First-principles data

Compound; Symmetry; Method; Result; experiment
Sc8Ni2Pt; C2/m, No. 12; r²SCAN; ρ 5.10 g/cm³; -
thallium fluoride; P63/mmc, No. 194; r2SCAN+rVV10; "ρ 7.408 g/cm³; mean nearest-neighbour (NN) spacing 2.639 Å; length of lattice vector a 4.571 Å; c-axis lattice parameter 5.535 Å; minimum pair distance r_min around Tl sites 2.639 Å"; TlF (Pbcm): density 8.2 g/cm³